DFT results

| formula | space group | case | theory | remark | result | lab value |
|---|---|---|---|---|---|---|
| Ce2 N6 Pm1 Sm3 | C2/m | - | DFT-r2SCAN | - | Sm 5d orbital occupancy per atom 1.5; occupied Sm 5d band center relative to the Fermi level -2.80 eV; N 2p orbital occupancy per atom 4.0; occupied N 2p band center relative to the Fermi level -2.76 eV | - |
| Co1 Cu1 Hf1 Zr1 | F-43m | - | r²SCAN + SOC | - | orbital moment per Hf atom (M ∥ a) -0.006 μ_B; orbital moment per Zr atom (M ∥ a) -0.026 μ_B; orbital moment per Co atom (M ∥ a) 0.070 μ_B; orbital moment per Cu atom (M ∥ a) 0.006 μ_B | - |
| HfZrInN | P2/c | 2 + 2 superlattice | DFT-r2SCAN | - | calculated density 9.690 g/cm³; mean distance to the closest neighbouring atom 2.450 Å; unit-cell edge length a 7.684 Å; unit-cell edge length b 6.517 Å; unit cell dimension c 5.627 Å; lattice parameter β (conventional cell) 104.2 deg | - |
| film of crystalline Mo<sub>3</sub>YN<sub>4</sub> on amorphous zirconia, with 4.5 O/nm² at the interface | - | - | r²SCAN with HSE06 band edges | a learned potential made the glass; doubtful | φ<sub>Bp</sub> 3.329 eV | - |
| monoclinic HfO2 | P21/c | Nb on Hf's site next to interstitial N | PBE0 | Nb_Hf–N_i can rearrange into a lower defect | (4+/3+) charge transition level above the VBM 1.68 eV; (3+/2+) charge transition level above the VBM 1.97 eV; (2+/0) charge transition level above the VBM 2.60 eV | - |
| CsCdP3O9 | Pnma | interstitial Cd | DFT-HSE06 | further charges may be stable | (2+/+) charge transition level above the VBM 2.92 eV; (2+/+) charge transition level below the CBM 3.50 eV; (+/0) charge transition level above the VBM 3.39 eV; (+/0) charge transition level below the CBM 3.03 eV | - |
| Br4 Ca1 Cs2 I2 Mg1 | I4/mmm | - | DFT-PBEsol | - | mean electronic dielectric constant ε<sub>∞</sub> 3.497; orientationally averaged refractive index in the long-wavelength limit 1.870; birefringence Δn (n<sub>e</sub> − n<sub>o</sub>) 0.036 | - |
| Al5As3Sb2 | I-4m2 | - | PET-OMAD-S+D3(BJ) (machine-learned potential) | - | lowest zone-centre optic mode frequency (negative when imaginary) 50.42 cm^-1; κ<sub>l</sub>,avg (300 K) 21.94 W/m·K; lattice thermal conductivity κ<sub>⊥</sub> (normal to c) at 300 K 25.90 W/m·K; direction-averaged lattice contribution to the thermal conductivity at 300 K with every element isotopically pure 22.11 W/m·K | - |
| Li2TlAgCl6 | R3 | - | DFT-r2SCAN | - | hole effective mass in the ab plane 6.3 m0; hole effective mass along the c axis 3.6 m0 | - |
| thallium cobalt trichloride (TlCoCl<sub>3</sub>) | Pbca | - | r²SCAN+U | - | ∂E<sub>g</sub>/∂p -55.4 meV/GPa; computed hydrostatic deformation potential of the gap (dE_g/dlnV) 1.22 eV; computed rate of change of the minimum vertical gap with the natural logarithm of volume 1.13 eV; log-log slope of magnetic moment versus volume 0.05; B 22.0 GPa | - |
| Ca2 O4 V1 | Pbca | - | DFT-HSE06 | - | magnetic moment 0.00 Bohr magnetons per atom | - |
| Au1 Cu1 Ti1 | I4mm | - | DFT-HSE06 | - | computed band gap E<sub>g</sub> 0.00 eV | - |
| bismuth selenide (Bi<sub>2</sub>Se<sub>3</sub>) | Fddd | - | r²SCAN+rVV10 | - | G 19 GPa; Young's modulus (Y) 47 GPa | Bi2Se3 (rhombohedral, R-3m): Young's modulus = 58.6 GPa (298 K, 360 nm polycrystalline (001)-oriented film on sapphire, nanoindentation) |
| Ti | R-3m | -1.6% uniaxial strain along [1-100] | AM05 | - | computed band gap E<sub>g</sub> 0.00 eV | unstrained Ti (hexagonal): band gap = 0 eV (a metal, no gap) |
| In2 La3 Y1 | Pmc2<sub>1</sub> | - | DFT-r2SCAN | - | G 20.3 GPa; Young's modulus (Y) 52.5 GPa; Poisson's ratio 0.29; calculated density 6.39 g/cm³; B 42.4 GPa; universal anisotropy factor A<sub>U</sub> 1.1 | - |
| orthorhombic disilicon dinitride oxide | - | interstitial Ar diffusion, charge state 0 | RPA+ on r²SCAN's orbitals | this method missed its lab check | migration energy barrier in the [0 0 1] direction 0.80 eV | - |
| Gd3 Nb1 O7 | Pc | - | DFT-HSE06 | - | computed E<sub>g</sub> (direct) 4.52 eV | - |
| Ba3 S7 Zr2 | I4/mmm | - | DFT-r2SCAN | - | calculated density 4.20 g/cm³; decomposition energy (negative if stable) 7 meV per atom; atomization energy per atom 5.37 eV per atom | - |
| Au1 O6 Se2 Sr1 | C2/c | - | DFT-r2SCAN | - | elastic stiffness constant C<sub>46</sub> 5.3 GPa | - |
| Cl6 Cs1 Np1 Rb1 | P-31c | - | r²SCAN+U | - | magnetic moment 0.33 Bohr magnetons per atom | - |
| Al2 Te5 | Cmc2<sub>1</sub> | - | r²SCAN+rVV10 and r²SCAN | - | maximum longitudinal piezoelectric stress coefficient 0.80 C/m2; max. longitudinal piezo coefficient d 57.9 pC/N; highest shear-mode piezoelectric charge coefficient 148 pC/N; magnitude of the hydrostatic piezoelectric coefficient d<sub>h</sub> 3.0 pC/N; maximum g<sub>33</sub> over all directions 133 mV m/N; square of the maximum thickness-mode electromechanical coupling factor 4.5 % | - |
| Ti2Pd2Cu2InAl | P-4m2 | - | DFT-r2SCAN | - | real part of the dielectric function at 633 nm 2.7; imaginary permittivity ε″ at 633 nm 14 | - |
| Cu3 Mn1 Pd4 | P4/mmm | Ni substitutional on Cu (NiCu) (site 2 of 3), 1 of 12 replaced | DFT-r2SCAN | not the ground state | substitution energy 0.47 eV | - |
| Ag4 Se4 Ti1 | I-42m | - | r²SCAN + SOC | The undoped crystal's own electrons and holes change the coefficient by 10 μV/K or more up to 10¹⁸ per cm³ at 900 K, and the second set's often at heavier doping and lower temperature too. Those values hang on the gap, and on giving electrons and holes the same relaxation time. r2SCAN usually makes a gap too narrow | intrinsic S at 600 K 270 μV K⁻¹; intrinsic S at 900 K 335 μV K⁻¹ | - |